DFT results

Compound  Space group  Functional  Average Bader volume of Ag [Å³]  Average Bader volume of Fe [Å³]  Average Bader volume of Cl [Å³]  Average Bader volume of F [Å³]
Ag3FeCl2F6  C2/m  r2SCAN+U  16.9  7.4  24.4  14.4